Ba5Zn4Ga [P4/mmm] | r²SCAN | volume-normalized absorption cross section of a small nanosphere in water (400–700 nm) 36 μm²/μm³ | volume-normalized absorption cross section of a small nanosphere in water (700–1350 nm) 7.3 μm²/μm³
ZrS [P4/nmm], interchange of one S atom and one Zr atom, charge: 0 | r²SCAN | close anti-site pair energy 3.75 eV
amorphous Hf66Sc22Si12 oxynitride with 22% N | r²SCAN+rVV10 (remark: a learned potential made the glass) | density 7.758 g/cc | Young's modulus (Y) 149.119 GPa | average cation coordination number 5.748 | mean nearest-neighbour bond distance 2.078 Å | E_form -3.181 eV/atom
YRh2Al9 [I41/amd] | r²SCAN | C11 195 GPa | C12 75.4 GPa | C13 84.8 GPa | C33 193 GPa | C44 43.6 GPa | C66 54.0 GPa
FeNiAl2 [P4/mmm] | r²SCAN | C11 291 GPa | C12 19.7 GPa | C13 99.8 GPa | C33 242 GPa | C44 137 GPa | C66 65.0 GPa
CdSc2O2 [I4/mmm] | isotropic Eliashberg theory in r²SCAN | isotropic Eliashberg T_c 0.0 K
La4Pt2Bi [I-42d] | r²SCAN+rVV10 | hyperbolic window width ΔE 0.00 eV | C* 2 | CIE L* 71.5 | CIELAB a* 2 | CIELAB b* -1 | smallest eigenvalue of the plasma frequency tensor 1.99 eV
Y3CuSiS7 [P63] | r²SCAN | shear modulus μ 37.9 GPa | Young's modulus (Y) 96.9 GPa | Poisson's ratio 0.28 | density 4.01 g/cc | inverse volume compressibility 72.6 GPa | Ranganathan–Ostoja-Starzewski anisotropy index 0.36 [experiment: density = 4.069 g/cm³ (hexagonal, X-ray density)]